{"formula": "VMnFeSn", "sg": "F4̄3m, cubic", "xc": "PBEsol", "crystal density [g/cm^3]": 9.054, "avg. NN distance rNN [Å]": 2.556, "a-axis length [Å]": 5.903, "average distance from the Sn site to its 8 nearest neighbors [Å]": 2.556}
{"formula": "Na₄MoSe₅", "sg": "P1, triclinic", "xc": "r²SCAN", "crystal density [g/cm^3]": 3.69, "energy relative to competing phases [meV per atom]": 50, "cohesive energy (E_coh) [eV atom⁻¹]": 3.21}
{"formula": "Sr₂ZrTiO₆", "sg": "Fm3̄m, cubic", "xc": "r²SCAN", "crystal density [g/cm^3]": 5.228, "avg. NN distance rNN [Å]": 2.143, "a-axis length [Å]": 8.049, "average distance from the Ti site to its 6 nearest neighbors [Å]": 1.953}
{"formula": "La4Te3SeCl4", "sg": "Fmm2", "xc": "r²SCAN+D3(BJ)", "crystal density [g/cm^3]": 4.464, "avg. NN distance rNN [Å]": 2.923, "a-axis length [Å]": 8.927, "lattice parameter b [Å]": 12.31, "c [Å]": 15.70, "average distance from Se to its 4 nearest neighbors [Å]": 3.034}
{"formula": "Ga4Se3S", "sg": "P63/mmc", "xc": "r²SCAN+rVV10", "crystal density [g/cm^3]": 4.77, "energy relative to competing phases [meV per atom]": 4, "cohesive energy (E_coh) [eV atom⁻¹]": 3.61}
{"formula": "TaAsSe", "sg": "Pbcm", "xc": "PBEsol", "crystal density [g/cm^3]": 9.852, "avg. NN distance rNN [Å]": 2.597, "a-axis length [Å]": 6.324, "lattice parameter b [Å]": 7.100, "c [Å]": 5.028, "average distance from the Se site to its 3 nearest neighbors [Å]": 2.719}
{"formula": "Nb₃Au₂", "sg": "I4/mmm, tetragonal", "xc": "r²SCAN+rVV10", "crystal density [g/cm^3]": 12.77, "energy relative to competing phases [meV per atom]": -30, "cohesive energy (E_coh) [eV atom⁻¹]": 5.78, "electronic density of states at the Fermi level N(EF) [per eV per atom]": 0.67}
{"formula": "V₅CrGa₃N₃", "sg": "C2/m, monoclinic", "xc": "r²SCAN", "crystal density [g/cm^3]": 6.62, "energy relative to competing phases [meV per atom]": 28, "cohesive energy (E_coh) [eV atom⁻¹]": 4.94, "electronic density of states at the Fermi level N(EF) [per eV per atom]": 0.52}
{"formula": "Mg4Se3S", "sg": "R3m", "xc": "r²SCAN", "crystal density [g/cm^3]": 3.00, "energy relative to competing phases [meV per atom]": 19, "cohesive energy (E_coh) [eV atom⁻¹]": 3.68}
{"formula": "non-crystalline Fe₆₇B₃₃", "xc": "r²SCAN", "remark": "a learned potential made the glass", "mass per unit volume [g/cm^3]": 7.070, "average atomic coordination": 11.805, "mean bond length ⟨d⟩ [Å]": 2.386, "E_form [eV atom⁻¹]": -0.030}
{"formula": "Sc3Ni2", "sg": "P4/mbm", "xc": "r²SCAN", "crystal density [g/cm^3]": 4.72, "energy relative to competing phases [meV per atom]": 46, "cohesive energy (E_coh) [eV atom⁻¹]": 4.62, "electronic density of states at the Fermi level N(EF) [per eV per atom]": 0.73}
{"formula": "amorphous Si60B40 oxynitride with 39% N", "xc": "r²SCAN+rVV10", "remark": "a learned potential made the glass", "mass per unit volume [g/cm^3]": 2.345, "Young's modulus (Y) [GPa]": 99.237, "mean cationic coordination number ⟨CN⟩": 3.564, "mean bond length ⟨d⟩ [Å]": 1.590, "E_form [eV atom⁻¹]": -2.006}
{"formula": "SrCaMnBiO₆", "sg": "Cm, monoclinic", "xc": "r²SCAN", "crystal density [g/cm^3]": 6.311, "avg. NN distance rNN [Å]": 2.051, "a-axis length [Å]": 9.691, "lattice parameter b [Å]": 5.648, "c [Å]": 5.703, "angle β between the conventional lattice vectors a and c [deg]": 124.7}
{"formula": "Al₂BiSb", "sg": "R3m, rhombohedral", "xc": "r²SCAN+rVV10", "crystal density [g/cm^3]": 5.24, "cohesive energy (E_coh) [eV atom⁻¹]": 3.31}
{"formula": "Ti₆SnN₃", "sg": "Cmcm, orthorhombic", "xc": "r²SCAN", "crystal density [g/cm^3]": 5.70, "energy relative to competing phases [meV per atom]": 39, "cohesive energy (E_coh) [eV atom⁻¹]": 5.91, "electronic density of states at the Fermi level N(EF) [per eV per atom]": 0.53}
{"formula": "Pa₂Pd₂Sn", "sg": "Cmmm, orthorhombic", "xc": "r²SCAN", "crystal density [g/cm^3]": 12.10, "energy relative to competing phases [meV per atom]": -29, "cohesive energy (E_coh) [eV atom⁻¹]": 5.39, "electronic density of states at the Fermi level N(EF) [per eV per atom]": 0.80}
{"formula": "W₅B₄C₃", "sg": "R3m, rhombohedral", "xc": "r²SCAN", "crystal density [g/cm^3]": 14.13, "energy relative to competing phases [meV per atom]": 71, "cohesive energy (E_coh) [eV atom⁻¹]": 7.50, "electronic density of states at the Fermi level N(EF) [per eV per atom]": 0.15}
{"formula": "Hg₃BeS₄", "sg": "I4̄2m, tetragonal", "xc": "r²SCAN+rVV10", "crystal density [g/cm^3]": 6.94, "energy relative to competing phases [meV per atom]": 53, "cohesive energy (E_coh) [eV atom⁻¹]": 2.72}
{"formula": "Sr2Nb2O7", "sg": "Cmc21", "xc": "r²SCAN", "crystal density [g/cm^3]": 5.14, "energy relative to competing phases [meV per atom]": -9, "cohesive energy (E_coh) [eV atom⁻¹]": 6.49, "measured": "density 5.206 g/cm³ (from XRD lattice parameters)"}
{"formula": "non-crystalline Fe₆₅Nb₁₉B₁₆", "xc": "r²SCAN", "remark": "a learned potential made the glass", "mass per unit volume [g/cm^3]": 7.705, "average atomic coordination": 12.229, "mean bond length ⟨d⟩ [Å]": 2.576, "E_form [eV atom⁻¹]": 0.045}
{"formula": "HfTi₃Sn₈O₁₆", "sg": "C222, orthorhombic", "xc": "r²SCAN", "crystal density [g/cm^3]": 5.72, "energy relative to competing phases [meV per atom]": 40, "cohesive energy (E_coh) [eV atom⁻¹]": 5.52}
{"formula": "amorphous Zr48La26Si14Ti12 oxide", "xc": "r²SCAN+rVV10", "remark": "a learned potential made the glass", "mass per unit volume [g/cm^3]": 5.175, "Young's modulus (Y) [GPa]": 107, "mean cationic coordination number ⟨CN⟩": 6.25, "mean bond length ⟨d⟩ [Å]": 2.189, "E_form [eV atom⁻¹]": -3.58}
{"formula": "HfIrNiSi₃", "sg": "R3m, rhombohedral", "xc": "r²SCAN", "crystal density [g/cm^3]": 9.088, "avg. NN distance rNN [Å]": 2.402, "a-axis length [Å]": 3.972, "c [Å]": 20.60, "average distance from Ir to its 8 nearest neighbors [Å]": 2.503}
{"formula": "non-crystalline Ti₅₅Al₂₇Nb₁₈", "xc": "r²SCAN", "remark": "a learned potential made the glass; some cells are partly ordered", "volumetric mass density [g/cm^3]": 4.89}
{"formula": "CaZrN2", "sg": "P4/nmm", "xc": "r²SCAN", "crystal density [g/cm^3]": 4.109, "avg. NN distance rNN [Å]": 2.129, "a-axis length [Å]": 3.955, "c [Å]": 8.231, "average distance from the Zr site to its 5 nearest neighbors [Å]": 2.122}
{"formula": "La2SiN2S2", "sg": "P-1", "xc": "r²SCAN+rVV10", "crystal density [g/cm^3]": 4.52, "cohesive energy (E_coh) [eV atom⁻¹]": 6.08}
{"formula": "BaAg₂GeTe₄", "sg": "I222, orthorhombic", "xc": "r²SCAN+rVV10", "crystal density [g/cm^3]": 6.08, "energy relative to competing phases [meV per atom]": 18, "cohesive energy (E_coh) [eV atom⁻¹]": 3.42, "electronic density of states at the Fermi level N(EF) [per eV per atom]": 0.05}
{"formula": "Ge₈Si₂₆As₂₂Se₄₄ glass", "xc": "r²SCAN+rVV10", "remark": "a learned potential made the glass", "mass per unit volume [g/cm^3]": 3.752, "Young's modulus (Y) [GPa]": 20.925, "average atomic coordination": 2.890, "mean bond length ⟨d⟩ [Å]": 2.364, "E_form [eV atom⁻¹]": -0.208}
{"formula": "Cu₂GaAlTe₄", "sg": "I4̄, tetragonal", "xc": "r²SCAN", "crystal density [g/cm^3]": 5.57, "energy relative to competing phases [meV per atom]": 1, "cohesive energy (E_coh) [eV atom⁻¹]": 3.30}
{"formula": "Si₂O₃S", "sg": "P2₁, monoclinic", "xc": "r²SCAN+rVV10", "crystal density [g/cm^3]": 2.39, "energy relative to competing phases [meV per atom]": 82, "cohesive energy (E_coh) [eV atom⁻¹]": 5.94}
{"formula": "TbMg3", "sg": "Fm-3m", "xc": "r²SCAN", "crystal density [g/cm^3]": 3.95, "energy relative to competing phases [meV per atom]": -24, "electronic density of states at the Fermi level N(EF) [per eV per atom]": 0.45}
{"formula": "CaV3O8", "sg": "P21/m", "xc": "r²SCAN+U", "crystal density [g/cm^3]": 3.54, "energy relative to competing phases [meV per atom]": 21}